## cesium lithium neptunium telluride CsLiNp2Te4 in Cmcm, No. 63
r2SCAN+rVV10 results
cohesive energy: 4.15 eV/atom
density: 6.54 g cm⁻³

## magnesium indium fluoride MgInF3 in Pm-3m, No. 221
r2SCAN meta-GGA results
E above hull: 95 meV atom⁻¹
cohesive energy: 4.30 eV/atom
density: 4.82 g cm⁻³

## AgCdInS3 in Cm, (010) surface
HSE06, as a correction to r2SCAN+rVV10 results
surface HSE06 ionization potential: 6.07 eV
surface hybrid-functional (HSE06) electron affinity at the most stable facet: 4.75 eV

## lithium pertechnetate in F-43m, No. 216
HSE06 hybrid DFT results
calculated min. direct gap: 5.22 eV

## Lu2AsTe in P63/mmc, No. 194
DFT (PBEsol) results
remark: without LO-TO splitting
maximum zone-center phonon frequency (no LO-TO splitting): 208 cm^-1

## potassium bichromate in C2/c, No. 15
r2SCAN meta-GGA results
E above hull: 0.0 meV atom⁻¹
cohesive energy: 4.63 eV/atom
density: 2.75 g cm⁻³
measured: K2Cr2O7 (P-1): cohesive energy = 4777.4 kJ/mol (enthalpy of atomisation at 298 K), density = 2.7 g/cm³ (293 to 298 K)

## Co4PtNi intermetallic in P-6m2, No. 187
HSE06 hybrid DFT results
calculated electronic band gap: 0.00 eV

## cobalt tungsten arsenide CoWAs2 in P63/mmc, No. 194
DFT (PBEsol) results
formation enthalpy: -0.18 eV/atom

## Ba4Ge3O10 in I4/mmm
MACE-MPA-0 (machine-learned potential) results
wavenumber of the lowest-lying optical phonon at the Brillouin zone centre (negative if imaginary): 62.07 cm^-1

## manganese(III) arsenate in Cc, No. 9
r2SCAN+U results
E above hull: 72 meV atom⁻¹
density: 4.77 g cm⁻³

## Cu2B2SeS3 in C2, Cu vacancy
HSE06 hybrid DFT results
charge-state transition level (0/-) referenced to the VBM: 0.09 eV
charge-state transition level (0/-) under the CBM: 2.48 eV

## lanthanum indium copper silicide La2InCuSi2 in P-6m2, No. 187
MACE-MPA-0 (machine-learned potential) results
bulk modulus K: 67 GPa

## silver zinc gallium sulfide AgZn3GaS5 in P1, No. 1, nickel-for-zinc substitution (Ni_{Zn}), Wyck. 1a, frac. coords. 0.01 0.79 0.41, most defect-favoring growth limit
r2SCAN with HSE06 band edges results
remark: further charges may be stable
charge-state +2 formation energy (EF at the VB maximum): 0.69 eV
charge-state +1 formation energy (EF at the VB maximum): 0.06 eV
charge-state 0 formation energy (EF at the VB maximum): 0.37 eV
charge-state -1 formation energy (EF at the VB maximum): 2.29 eV
charge-state -2 formation energy (EF at the VB maximum): 5.50 eV

## titanium iron phosphide Ti3Fe4P4 in Immm, No. 71
r2SCAN meta-GGA results
electric field gradient Vzz at Fe: -1.30 ×10²¹ V/m²
EFG asymmetry (Fe): 0.93

## silver mercury indium bromide AgHg2InBr4 in P1, No. 1
r2SCAN+rVV10 results
E above hull: 97 meV atom⁻¹
cohesive energy: 2.18 eV/atom
density: 6.23 g cm⁻³
ΔHf (incl. SOC): -0.512 eV/atom

## lutetium manganese silicide LuMnSi in Pnma, No. 62, (101) surface
r2SCAN meta-GGA results
E_vac − EF: 3.36 eV

## Nb2MoO8 in P1
DFT (PBEsol) results
bulk modulus K: 145 GPa

## iron zinc carbide Fe3ZnC in R-3m, No. 166
r2SCAN meta-GGA results
fractional change in magnetic moment per fractional change in volume: 0.86
bulk modulus B: 160 GPa

## potassium neodymium copper sulfide KNd2CuS4 in Cmcm, No. 63, at 600 kelvin
r2SCAN meta-GGA results
phonon frequency below which 50% of the heat is carried for a grain size of 100 nm: 47 cm^-1
phonon frequency below which 90% of the heat is carried for a grain size of 100 nm: 122 cm^-1

## kesterite CZTSe, hole carriers
r2SCAN with spin–orbit coupling results
remark: The undoped crystal's own electrons and holes change the coefficient by 10 μV/K or more up to 10¹⁹ per cm³ at 300 K, up to 10²⁰ at 600 K and up to 10²⁰ at 900 K, and the second set's often at heavier doping and lower temperature too. Those values, of which some even have their sign reversed, hang on the gap, and on giving electrons and holes the same relaxation time. r2SCAN usually makes a gap too narrow. HSE06 gives these bands a gap of 0.75 eV
Seebeck coefficient (1e+18 cm⁻³ doping, 300 K): -22 uV/K
Seebeck coefficient (1e+19 cm⁻³ doping, 300 K): 273 uV/K
Seebeck coefficient (1e+20 cm⁻³ doping, 300 K): 162 uV/K
Seebeck coefficient (1e+21 cm⁻³ doping, 300 K): 65 uV/K

## thallium calcium fluoride Tl2CaF8 in C2/m, No. 12
r2SCAN meta-GGA results
electron effective mass me* at 4° to [10−1]: 0.54 m_0
electron effective mass me* along the b direction: 0.59 m_0
conduction-band effective mass at 23° from the normal to the (001) plane: 0.82 m_0

## C13H20N2O in P-1, H vacancy, site 2i at 0.09 0.23 0.51, in equilibrium with the phases into which the crystal would decompose
r2SCAN+rVV10 with HSE06 band edges results
charge-state +1 formation energy (EF at the VB maximum): 0.70 eV
charge-state 0 formation energy (EF at the VB maximum): 1.41 eV
charge-state -1 formation energy (EF at the VB maximum): 5.31 eV

## hafnium zirconium antimonide Hf2ZrSb in Cmcm, No. 63
r2SCAN meta-GGA results
unscreened plasma frequency: 3.06 eV
vF,rms: 3.99 ×10⁵ m/s
ρ0λ product: 22.0 ×10⁻¹⁶ Ω m²
lowest free-carrier plasma energy: 1.57 eV
maximum plasma energy ħω_p: 4.55 eV
electrical resistivity times electron mean free path (ρ·λ) for transport along the best axis: 9.97 ×10⁻¹⁶ Ω m²

## ZnFe5O8 in F-43m
r2SCAN+U results
modulus of rigidity: 69 GPa
Young's modulus: 183 GPa

## V2OH2F2 in C2/c, No. 15, under +1.2% shear between [010] and [001]
r2SCAN meta-GGA results
remark: doubtful
directionally averaged hole effective mass (harmonic mean): 3.870 m_0

## Y8Si3Te3Se in R-3m, No. 166
r2SCAN+rVV10 results
interband contribution to ε2 at 3 eV: 7.5
interband contribution to ε2 at 5 eV: 8.1

## NaHSeO4 in P21/c, at 300 K
r2SCAN meta-GGA results
median phonon MFP for thermal transport: 9.8 nm
median heat-carrier speed: 2.0 km s⁻¹
median relaxation time τ of the heat carriers: 4.1 ps

## hafnium nitride Hf6N5 in C2/m, No. 12
r2SCAN meta-GGA results
interband contribution to ε2 at 3 eV: 7.5
interband contribution to ε2 at 5 eV: 3.8

## orthorhombic copper germanate, carbon-for-germanium substitution (C_{Ge}), 1 out of 6
LAK results
remark: not the ground state
net spin magnetization integrated over the cell: 6 Bohr magnetons
largest local spin magnetic moment μ_spin: 0.711 Bohr magnetons

## Bi2S6O21 in P-1, No. 2, lead-for-bismuth substitution (Pb_{Bi}), atomic position 2i: 0.08, 0.09, 0.26
DD-RSH-CAM results
remark: further charges may be stable
zero-phonon transition energy for electron capture by the q = 0 defect: 6.19 eV
Franck–Condon relaxation energy on electron trapping by the 0 charge state: 1.94 eV
mean phonon energy ħω for electron capture at q = 0: 104 meV
configuration-coordinate crossing-point barrier for electron capture by the 0 charge state: 2.33 eV
luminescence peak if a centre of charge 0 captures an electron radiatively: 4.25 eV
PL FWHM (300 K, electron capture, initial charge 0): 1.08 eV

## MnP-type iridium monosilicide in Pnma, No. 62
r2SCAN meta-GGA results
density: 12.95 g cm⁻³
E_compound − E_competing phases: -28 meV atom⁻¹
cohesive energy: 6.61 eV/atom
DOS at the Fermi level: 0.35 per eV per atom
measured: density = 13.1 g/cm³

## SrAlF6 in Fm-3m, +1.2% biaxial strain in the (001) plane
PBEsol+D3(BJ) results
average volume per atom: 18.8 Å³ per atom